First-principles data

IrPdNi2Si4 (space group Pm) / SevenNet-l3i5 (machine-learned potential) / volume of the unit cell 108.2 Å³ / number of atoms in the cell 8
Gd3MgO (space group Pm-3m) / DFT (r2SCAN) / volume of the unit cell 116.6 Å³ / number of atoms in the cell 5
Mg3Zn3S5Se (space group Cm) / DFT-PBEsol / cell volume V (Z = 2) 513.2 Å³
Cs2K2Mg4SbAs3 (space group I4mm) / hybrid DFT (HSE06) / unit-cell volume 746.1 Å³ / number of atoms in the cell 24
In15MoO24 (space group C2) / DFT (r2SCAN) / unit cell volume (80 atoms) 1047 Å³ / volume per atom 13.09 Å³
Ba2Si5N8 (space group R3m) / DFT (r2SCAN) / cell volume V (hexagonal axes, Z = 3) 603.0 Å³
EuNiGe3 (space group I4mm) / PBEsol+U / volume of the unit cell 183.0 Å³ / number of formula units Z 2 / volume per atom 18.30 Å³
In3AlAs2SbP (space group Cm) / PBEsol+D3(BJ) / unit cell volume 427.4 Å³ / number of formula units Z 2 / volume per atom 26.71 Å³
Dy2AsS (space group Pmmn) / r2SCAN+rVV10 / volume of the conventional unit cell (8 atoms) 179.3 Å³ / volume per atom 22.41 Å³
TlGaTe2 (thallium gallium telluride) (space group Ama2) / DFT-PBEsol / unit cell volume (16 atoms) 611.0 Å³
CdHg5Te6 (space group P31m) / Stillinger-Weber (force field) / unit cell volume (Z = 1) 404.9 Å³
ZrPd2 (space group I4/mmm) / DFT (r2SCAN) / volume of the conventional unit cell 103.0 Å³ / number of formula units Z 2 / volume per atom 17.17 Å³
In5Al2P4As3 (space group R3m) / r2SCAN+D4 / unit cell volume (hexagonal axes, Z = 3) 1051 Å³
Rb2SnI3Br (space group Immm) / r2SCAN+rVV10 / conventional cell volume 641.5 Å³ / number of atoms in the cell 14 / volume per atom 45.82 Å³
CsNaCl2 (space group R-3m) / DFT (r2SCAN) / conventional cell volume (hexagonal axes) 371.3 Å³ / number of formula units Z 3 / volume per atom 30.94 Å³
RhAgCu2 (space group P3m1) / DFT-PBE / unit cell volume (4 atoms) 56.34 Å³